Within optB88-vdW, Al₂InLi₃Te₆ (I4̄) is found to have a volume of the unit cell (Z = 4) of 1498 Å³.
Cd₂CuF₉Rb₃ (C2/m) was studied in r²SCAN+U, where its cell volume equals 477.6 Å³ and its number of atoms in the cell equals 30.
BiGe₂SbTe₅ (P1) was studied in DFT-PBE, where its cell volume V equals 296.7 Å³, its number of formula units Z equals 1 and its volume per atom equals 32.96 Å³.
C6GeSi5 (P3m1) was studied in DFT-PBEsol, where its unit cell volume equals 131.0 Å³, its number of formula units Z equals 1 and its volume per atom equals 10.92 Å³.
CoNiPt14 (Amm2) was studied in DFT-r2SCAN, where its unit cell volume (32 atoms) equals 478.4 Å³.
Within DFT-r2SCAN, Cu₃GaO₆ (C2/m) is found to have a conventional cell volume (20 atoms) of 221.4 Å³.
C₃CoP₃Sr₃ (P6₃/m) was studied in DFT-PBEsol, where its cell volume (Z = 2) equals 420.5 Å³.
MgAgAs (P4/nmm) was studied in DFT-r2SCAN, where its conventional cell volume (6 atoms) equals 113.8 Å³ and its volume per atom equals 18.96 Å³.
Within DFT-PBE, AuGa2 (I4/mcm) is found to have a volume of the unit cell of 224.4 Å³ and a number of formula units Z of 4.
Within r²SCAN+D3(BJ), O₂ScY (R3̄m) is found to have a unit cell volume (hexagonal axes, Z = 3) of 198.6 Å³ and a volume per atom of 16.55 Å³.
AlCa₂Si (Amm2) was studied in DFT-PBEsol, where its volume of the conventional unit cell equals 201.9 Å³ and its number of formula units Z equals 2.
Within MS-PBEl, PdScSnZn (F4̄3m) is found to have a unit cell volume (16 atoms) of 285.8 Å³.
FeMn₅ (Cmmm) was studied in DFT-r2SCAN, where its cell volume V (12 atoms) equals 162.1 Å³ and its volume per atom equals 13.51 Å³.
B₄F₂₄H₁₆Si₆Ti (I222) was studied in r²SCAN+rVV10, where its unit cell volume (102 atoms) equals 1283 Å³.
Ag₂Cl₆Sn (P3̄1c) was studied in r²SCAN+rVV10, where its unit cell volume equals 436.3 Å³ and its number of atoms in the cell equals 18.
SiC (P-6m2) was studied in PBE+D3(BJ), where its volume of the conventional unit cell (Z = 1) equals 17.67 Å³.
Pt3Sn4 (C2/m) was studied in MACE-MPA-0 (machine-learned potential), where its unit cell volume (14 atoms) equals 298.9 Å³.
Within r²SCAN+rVV10, NNaSn (P6₃mc) is found to have a volume of the unit cell (Z = 2) of 104.3 Å³.
Within DFT-r2SCAN, Au₂O₅Ru (P2₁/c) is found to have a unit cell volume of 389.8 Å³ and a number of formula units Z of 4.
C4Br6 (C2/m) was studied in rVV10, where its unit cell volume (Z = 2) equals 587.9 Å³.
CoNb₂ (I4/mcm) was studied in SG4, where its unit cell volume equals 180.8 Å³ and its number of atoms in the cell equals 12.
AlN₄Sc₃ (Pmmn) was studied in DFT-r2SCAN, where its unit cell volume equals 171.7 Å³, its number of formula units Z equals 2 and its volume per atom equals 10.73 Å³.
Within r²SCAN+U, Fe₉GaO₁₆Zn₂ (Pm) is found to have a cell volume V (28 atoms) of 302.1 Å³ and a volume per atom of 10.79 Å³.
Within DFT-r2SCAN, P₃V (Imm2) is found to have a unit cell volume (8 atoms) of 113.4 Å³.